Compound; Symmetry; Method; Result
Cu3AgAl3; R3; EAM (force field); volume 15 Å^3/atom
tetragonal B4 Co4 Sm1; P42/n; r²SCAN; "PDOS(EF) of samarium 5d orbitals per eV per atom of Sm 0.32; PDOS(EF) of cobalt 3d orbitals per eV per atom of Co 0.65; PDOS(EF) of boron 2p orbitals per eV per atom of B 0.12"